First-principles data

According to HSE06, K2OsO2Cl4 (I4/mmm) has a cell volume of 449.7 Å³, a number of atoms in the cell of 18 and a volume per atom of 24.98 Å³.
At the r²SCAN level, GdYN2 (R-3m) shows a cell volume (hexagonal axes) of 180.4 Å³ and a number of atoms in the cell of 12.